DFT results

crystal; symmetry; method; remark; result
GaAl3As3Bi; R3m; r2SCAN; -; "volume of the unit cell (hexagonal axes, Z = 3) 598.7 Å³; volume per atom 24.95 Å³"
Ni5In; C2/m; HSE06; doubtful: the cell isn't fully relaxed; unit cell volume (12 atoms) 155.8 Å³
Sc5Ag4Tl; P4/mmm; r2SCAN; -; "volume of the unit cell (10 atoms) 206.0 Å³; volume per atom 20.60 Å³"
InIr2O6; P21/m; SCAN; -; "unit-cell volume (18 atoms) 205.2 Å³; volume per atom 11.40 Å³"
NiAs-type manganese selenide; P63/mmc; PBE; -; "volume of the unit cell 76.33 Å³; number of formula units Z 2"
AsAlN2; P3m1; PET-OMat-S (machine-learned potential); -; "unit cell volume 116.5 Å³; number of formula units Z 2"
Zn2Ge2P3Sb; C2; PBEsol; -; "cell volume (16 atoms) 344.5 Å³; volume per atom 21.53 Å³"
CdHg5Te6; P31m; SevenNet-l3i5 (machine-learned potential); -; "volume of the conventional unit cell 443.4 Å³; number of formula units Z 1"
IrIn6Si2O8; Fm-3m; SevenNet-0 (machine-learned potential); -; unit cell volume (Z = 4) 1064 Å³
LaAsS3; Pna21; r²SCANh; -; unit cell volume (20 atoms) 479.0 Å³
Rb2WF7; C2/c; r²SCAN+U; -; unit cell volume (Z = 4) 679.6 Å³
Sr2CaGa2; P4/mbm; r2SCAN; -; "unit-cell volume 327.3 Å³; number of formula units Z 2"
Cu2Au2Sn5; R3m; r²SCAN+rVV10; -; "unit cell volume (hexagonal axes) 572.9 Å³; number of formula units Z 3; volume per atom 21.22 Å³"
InGa6P4Sb3; Cm; r2SCAN; -; unit cell volume (28 atoms) 682.0 Å³
Ba2Ac2O4IBr; Amm2; optB86b-vdW; -; "cell volume V (20 atoms) 514.1 Å³; volume per atom 25.70 Å³"
Ge3Te2Se6; Cccm; r²SCAN+rVV10; -; "conventional cell volume 1359 Å³; number of formula units Z 4; volume per atom 30.88 Å³"
Cs2ZnMnCl6; Fm-3m; r²SCAN+U+rVV10; -; "unit-cell volume (Z = 4) 1017 Å³; volume per atom 25.43 Å³"
Pb4SnSe5; I4/mmm; SevenNet-0 (machine-learned potential); -; "unit-cell volume 593.1 Å³; number of formula units Z 2; volume per atom 29.65 Å³"
Mg2Cd3HgSe6; P3m1; AM05; -; volume of the unit cell (12 atoms) 335.8 Å³
Sn2CGe; P63mc; r²SCAN+SOC; -; unit cell volume (Z = 2) 176.0 Å³
Au3InGa2Sb2; Pmm2; PBE; -; "unit-cell volume (8 atoms) 198.2 Å³; volume per atom 24.77 Å³"
Cu2GeTe2Se; Cmc21; r2SCAN; -; "conventional cell volume 600.0 Å³; number of atoms in the cell 24; volume per atom 25.00 Å³"
apatite-type barium chlorovanadate; -; r²SCAN+U; -; "unit cell volume 752.6 Å³; number of atoms in the cell 42"
NaGeBr3; Cc; r²SCAN+rVV10; -; "conventional cell volume 601.2 Å³; number of atoms in the cell 20; volume per atom 30.06 Å³"
LuIr; P63/mmc; HSE06; -; "unit cell volume (Z = 2) 86.06 Å³; volume per atom 21.51 Å³"
LaPt2CuZn; I-4m2; r2SCAN; -; "cell volume 189.4 Å³; number of atoms in the cell 10"
Mg2Cr2O7; P-1; r²SCAN+U; -; volume of the conventional unit cell (Z = 2) 261.6 Å³
Sb2O3 (antimony trioxide); Fdd2; r²SCAN+D3(BJ)-ATM; doubtful: it relaxed to a cell whose proportions differ from the given one's by over 8%; "volume of the conventional unit cell 840.0 Å³; number of atoms in the cell 40; volume per atom 21.00 Å³"
V3CoIr2; C2/m; HSE06; -; volume of the unit cell (Z = 2) 153.6 Å³
ordered CuIn0.5Ga0.5Te2; I-42m; MACE-MPA-0 (machine-learned potential); -; "unit cell volume (16 atoms) 477.1 Å³; volume per atom 29.82 Å³"
LiZnN (lithium zinc nitride); P4/nmm; PBE; -; "unit cell volume 63.17 Å³; number of atoms in the cell 6; volume per atom 10.53 Å³"
Tl3AsO4 (thallium(I) arsenate); P63; PBE; -; unit cell volume (16 atoms) 395.2 Å³